Simulation summary

r2SCAN predicts that BaCaO2 (Pnma) (at 600 K) has an a-axis lattice thermal conductivity of 1.7 W/m·K, a lattice thermal conductivity κ_l in the b direction of 2.4 W/m·K and a lattice thermal conductivity along the c axis of 1.8 W/m·K.
r2SCAN predicts that CaNbAl₁₁ (C2/m, no. 12) has a Ca 3d contribution to N(E_F) in states per eV per Ca atom of 0.24, a Nb 4d contribution to N(E_F) in states per eV per Nb atom of 0.84 and an Al 3p contribution to N(E_F) in states per eV per Al atom of 0.18.
r2SCAN predicts that CuMnIn₄S₈ (R3m, no. 160) has an rms displacement of Cu along c at 298 K of 0.119 Å, a Cu RMS displacement ⊥ c at 298 K of 0.124 Å, an rms displacement of Mn along c at 298 K of 0.091 Å, a Mn RMS displacement ⊥ c at 298 K of 0.105 Å, an rms displacement of In along c at 298 K of 0.106 Å and an In RMS displacement ⊥ c at 298 K of 0.104 Å.
r2SCAN+rVV10 predicts that a (110) slab of Th3P4-type La₃Se₄ (terminated by a half-occupied layer of La over Se) has an electron work function of 2.57 eV.